Simulation summary

- rock salt lithium chloride [#225], P = 3 GPa: revPBE+D3(BJ) hole mass (harmonic mean over directions) 1.211 m_e
- YAlP2 (yttrium aluminum phosphide) [#156]: DFT-PBE static dielectric constant 12.3